DFT results

monoclinic OsSbSe [P21/c, no. 14] was studied in r2SCAN + SOC (remark: The undoped crystal's own electrons and holes change the coefficient by 10 μV/K or more up to 10¹⁸ per cm³ at 900 K, and the second set's often at heavier doping and lower temperature too. Those values hang on the gap, and on giving electrons and holes the same relaxation time. r2SCAN usually makes a gap too narrow. HSE06 gives these bands a gap of 1.63 eV), where its electrical conductivity per relaxation time σ/τ of the undoped material at 600 K equals 0.00023 ×10¹⁸ per Ω m s and its electrical conductivity per relaxation time σ/τ of the undoped material at 900 K equals 0.016 ×10¹⁸ per Ω m s.